Simulation summary

At the r2SCAN+D4 level, (HNO₃)₂(Cl₂) in P1̄, No. 2 shows a mass density of 1.93 g/cm3.
At the rVV10 level, HfBr3 in P63/mcm shows a mass density of 5.71 g/cm3 and a N(E_F) of 0.48 per eV per atom.
According to DFT (r2SCAN), intermetallic ThHf in Pnma, No. 62 has a mass density of 12.48 g/cm3, a decomposition energy (negative if stable) of 136 meV per atom, a cohesive energy of the solid of 6.02 eV/atom and a N(E_F) of 0.76 per eV per atom.
At the r2SCAN+U level, strontium iron titanium oxide (Sr₄Fe₂Ti₂O₁₁) in Cmmm, No. 65 shows a mass density of 5.14 g/cm3 and a decomposition energy (negative if stable) of 21 meV per atom.
According to DFT (r2SCAN), gold zirconium nitride (AuZr₃N₂) in Cmcm, No. 63 has a mass density of 9.38 g/cm3, a cohesive energy of the solid of 6.52 eV/atom and a N(E_F) of 0.437 per eV per atom.
According to DFT (r2SCAN), intermetallic Sc₂Ga₅Sn in P4/mmm, No. 123 has a mass density of 6.34 g/cm3, a decomposition energy (negative if stable) of 56 meV per atom, a cohesive energy of the solid of 3.62 eV/atom and a N(E_F) of 0.32 per eV per atom.
At the hybrid DFT (HSE06) level, Cs3Ho2F9 in P63/mmc shows a mass density of 4.38 g/cm3 and a decomposition energy (negative if stable) of 109 meV per atom.
According to DFT (r2SCAN), AlCr3S6 in Imm2 has a mass density of 3.37 g/cm3, a decomposition energy (negative if stable) of -1 meV per atom and a cohesive energy of the solid of 4.28 eV/atom.